- monoclinic HgGa2Te2S2 in C2, monoclinic: r²SCAN+rVV10 unit-cell volume (14 atoms) 380.2 Å³
- orthorhombic HfTaNiSi3 in Amm2, orthorhombic: DFT-PBEsol unit-cell volume (12 atoms) 179.5 Å³
- monoclinic CsCuInCl6 in C2, monoclinic: r²SCAN+rVV10 unit-cell volume 552.2 Å³, number of atoms in the cell 18
- rhombohedral RbSnSb in R3m, rhombohedral: r²SCAN+rVV10 unit-cell volume (hexagonal axes) 345.2 Å³, number of atoms in the cell 9
- orthorhombic TiCo in Pnma, orthorhombic: DFT-PBEsol unit-cell volume 102.2 Å³, number of atoms in the cell 8
- monoclinic Hg2ZnBr2Cl2 in C2, monoclinic: r²SCAN+rVV10 unit-cell volume (14 atoms) 382.8 Å³
- ThNbN3 in Cmcm: DFT-r2SCAN unit-cell volume (Z = 4) 299.6 Å³
- tetragonal CaPb2Te3 in I4/mmm, tetragonal: DFT-PBEsol unit-cell volume 393.1 Å³, number of formula units Z 2, volume per atom 32.76 Å³
- trigonal Ga2SbAs in P3m1, trigonal: DFT-PBEsol unit-cell volume 205.0 Å³, number of formula units Z 2
- MnRh2Bi in Fm-3m: DFT-r2SCAN unit-cell volume 266.2 Å³, number of atoms in the cell 16, volume per atom 16.64 Å³
- trigonal InGa3Se4 in P3m1, trigonal: r²SCAN+D3(BJ) unit-cell volume 410.2 Å³, number of formula units Z 2, volume per atom 25.64 Å³
- cubic Na3Zn in Fm-3m, cubic: DFT-PBEsol unit-cell volume 434.2 Å³, number of atoms in the cell 16, volume per atom 27.14 Å³
- trigonal Ti16N17 in P-3m1, trigonal: r²SCAN+rVV10 unit-cell volume 312.5 Å³, number of formula units Z 1, volume per atom 9.470 Å³
- K2NiF4-type Sr2MnO4: DFT-r2SCAN unit-cell volume 178.6 Å³, number of formula units Z 2
- rhombohedral LiBiTi2O6 in R3, rhombohedral: r²SCAN+SOC unit-cell volume (hexagonal axes, Z = 3) 344.3 Å³
- Zr2AlC MAX phase: DFT-PBEsol unit-cell volume (8 atoms) 136.1 Å³
- body-centered cubic Na: PET-OMat-S (machine-learned potential) unit-cell volume 73.87 Å³, number of atoms in the cell 2, volume per atom 36.93 Å³
- cubic TiBr4 in Pa-3, cubic: optB86b-vdW unit-cell volume (Z = 8) 1370 Å³, volume per atom 34.24 Å³
- monoclinic NbWSnS6 in Cm, monoclinic: rVV10 unit-cell volume (18 atoms) 376.1 Å³, volume per atom 20.90 Å³
- triclinic Mg2As2O7 in P-1, triclinic: DFT-PBEsol unit-cell volume 263.1 Å³, number of atoms in the cell 22
- rhombohedral BaPb3S2Se2 in R-3m, rhombohedral: DFT-PBE unit-cell volume (hexagonal axes, 24 atoms) 726.7 Å³
- cubic Mg2NiCu in Fm-3m, cubic: DFT-r2SCAN unit-cell volume (Z = 4) 230.1 Å³
- tetragonal FrRb2SbTe4 in I-42m, tetragonal: DFT-HSE06 unit-cell volume (Z = 2) 757.7 Å³
- monoclinic TaVO5 in P21/c, monoclinic: r²SCAN+U+rVV10 unit-cell volume 887.0 Å³, number of formula units Z 8
- tetragonal CuAu2SbSe4 in I-4, tetragonal: DFT-HSE06 unit-cell volume 408.1 Å³, number of formula units Z 2
- beta-NiAl: revPBE unit-cell volume (2 atoms) 24.64 Å³, volume per atom 12.32 Å³
- rhombohedral InGa4As3P2 in R3m, rhombohedral: DFT-PBEsol unit-cell volume (hexagonal axes, 30 atoms) 679.9 Å³, volume per atom 22.66 Å³
- tetragonal AuHg2AlS4 in I-42m, tetragonal: OFR2 unit-cell volume (16 atoms) 369.3 Å³
- tetragonal Cs16Ag7Bi8RhBr48 in I4/m, tetragonal: HSEsol unit-cell volume 5574 Å³, number of formula units Z 2, volume per atom 34.84 Å³
- L11 PdAg: BEEF-vdW unit-cell volume (hexagonal axes) 101.8 Å³, number of atoms in the cell 6
- monoclinic SrMgNiPdSi2 in Cm, monoclinic: DFT-r2SCAN unit-cell volume (12 atoms) 222.1 Å³, volume per atom 18.51 Å³
- cubic NbPt3 in Pm-3m, cubic: TM unit-cell volume (Z = 1) 61.91 Å³